First-principles data

| crystal | space group | theory | remark | result |
|---|---|---|---|---|
| C$_{2}$H$_{12}$O$_{4}$S | P2$_{1}$/c | r²SCAN+rVV10 | - | 11 component of the elastic stiffness tensor in Voigt notation 18.4 GPa; 12 component of the elastic stiffness tensor in Voigt notation 9.8 GPa; 13 component of the elastic stiffness tensor in Voigt notation 8.9 GPa; 22 component of the elastic stiffness tensor in Voigt notation 14.5 GPa; 23 component of the elastic stiffness tensor in Voigt notation 8.0 GPa; 33 component of the elastic stiffness tensor in Voigt notation 26.7 GPa |
| Mo$_{8}$WV$_{3}$ | Immm | r2SCAN | - | 11 component of the elastic stiffness tensor in Voigt notation 401 GPa; 12 component of the elastic stiffness tensor in Voigt notation 219 GPa; 13 component of the elastic stiffness tensor in Voigt notation 157 GPa; 22 component of the elastic stiffness tensor in Voigt notation 401 GPa; 23 component of the elastic stiffness tensor in Voigt notation 156 GPa; 33 component of the elastic stiffness tensor in Voigt notation 467 GPa |
| NaZnSb | P4/nmm | r2SCAN | - | 11 component of the elastic stiffness tensor in Voigt notation 77.7 GPa; 12 component of the elastic stiffness tensor in Voigt notation 13.8 GPa; 13 component of the elastic stiffness tensor in Voigt notation 19.0 GPa; 33 component of the elastic stiffness tensor in Voigt notation 54.0 GPa; 44 component of the elastic stiffness tensor in Voigt notation 11.9 GPa; 66 component of the elastic stiffness tensor in Voigt notation 7.9 GPa |
| CdZn3Se4 | P-4m2 | r²SCAN+rVV10 | - | 11 component of the elastic stiffness tensor in Voigt notation 104 GPa; 12 component of the elastic stiffness tensor in Voigt notation 32.8 GPa; 13 component of the elastic stiffness tensor in Voigt notation 54.3 GPa; 33 component of the elastic stiffness tensor in Voigt notation 86.7 GPa; 44 component of the elastic stiffness tensor in Voigt notation 32.6 GPa; 66 component of the elastic stiffness tensor in Voigt notation 14.8 GPa |
| alpha-Sn2P2O7 | P21/c | r2SCAN | - | 46 component of the elastic stiffness tensor in Voigt notation 0.3 GPa |
| lead(IV) oxide | I4$_{1}$/amd | r2SCAN | - | 11 component of the elastic stiffness tensor in Voigt notation 190 GPa; 12 component of the elastic stiffness tensor in Voigt notation 50.6 GPa; 13 component of the elastic stiffness tensor in Voigt notation 96.4 GPa; 33 component of the elastic stiffness tensor in Voigt notation 142 GPa; 44 component of the elastic stiffness tensor in Voigt notation 16.6 GPa; 66 component of the elastic stiffness tensor in Voigt notation 21.4 GPa |
| AlLa$_{4}$Si$_{3}$ | Pmm2 | r2SCAN | - | 44 component of the elastic stiffness tensor in Voigt notation 38.3 GPa; 55 component of the elastic stiffness tensor in Voigt notation 30.9 GPa; 66 component of the elastic stiffness tensor in Voigt notation 65.0 GPa |
| GePO3F | P2_1/c, monoclinic | r²SCAN+rVV10 | - | 11 component of the elastic stiffness tensor in Voigt notation 92.0 GPa; 12 component of the elastic stiffness tensor in Voigt notation 13.7 GPa; 13 component of the elastic stiffness tensor in Voigt notation 24.0 GPa; 22 component of the elastic stiffness tensor in Voigt notation 37.3 GPa; 23 component of the elastic stiffness tensor in Voigt notation 9.0 GPa; 33 component of the elastic stiffness tensor in Voigt notation 39.3 GPa |
| AlZn$_{3}$Zr$_{2}$ | Pmm2 | r2SCAN | - | 11 component of the elastic stiffness tensor in Voigt notation 178 GPa; 12 component of the elastic stiffness tensor in Voigt notation 74.6 GPa; 13 component of the elastic stiffness tensor in Voigt notation 74.0 GPa; 22 component of the elastic stiffness tensor in Voigt notation 230 GPa; 23 component of the elastic stiffness tensor in Voigt notation 54.9 GPa; 33 component of the elastic stiffness tensor in Voigt notation 233 GPa |
| InZn$_{5}$Sr$_{12}$ | Immm | r2SCAN | - | 11 component of the elastic stiffness tensor in Voigt notation 32.7 GPa; 12 component of the elastic stiffness tensor in Voigt notation 10.9 GPa; 13 component of the elastic stiffness tensor in Voigt notation 14.3 GPa; 22 component of the elastic stiffness tensor in Voigt notation 34.1 GPa; 23 component of the elastic stiffness tensor in Voigt notation 10.9 GPa; 33 component of the elastic stiffness tensor in Voigt notation 37.9 GPa |
| C$_{4}$H$_{8}$Cl$_{2}$NpO$_{3}$ | C2/c | r²SCAN+rVV10 | - | 11 component of the elastic stiffness tensor in Voigt notation 24.7 GPa; 12 component of the elastic stiffness tensor in Voigt notation 5.4 GPa; 13 component of the elastic stiffness tensor in Voigt notation 8.9 GPa; 22 component of the elastic stiffness tensor in Voigt notation 32.1 GPa; 23 component of the elastic stiffness tensor in Voigt notation 14.2 GPa; 33 component of the elastic stiffness tensor in Voigt notation 49.8 GPa |
| CoPt2Se6 | C2/m | r²SCAN+rVV10 | elastically unstable | 44 component of the elastic stiffness tensor in Voigt notation 37.6 GPa; 55 component of the elastic stiffness tensor in Voigt notation 7.4 GPa; 66 component of the elastic stiffness tensor in Voigt notation 0.0 GPa; 15 component of the elastic stiffness tensor in Voigt notation -4.3 GPa; 25 component of the elastic stiffness tensor in Voigt notation 15.3 GPa; 35 component of the elastic stiffness tensor in Voigt notation 13.2 GPa |